- orthorhombic CdMg3Se4 (Pmm2): revTPSS volume of the conventional unit cell 217.2 Å³, number of formula units Z 1
- hcp Mg (P63/mmc): rSCAN volume of the conventional unit cell (2 atoms) 45.25 Å³, volume per atom 22.63 Å³
- hexagonal Ca3BiBO3 (P63/mmc): DFT-r2SCAN cell volume (Z = 2) 297.6 Å³
- TaPt3Zn2 (P4/mmm): DFT-PBEsol cell volume (6 atoms) 87.74 Å³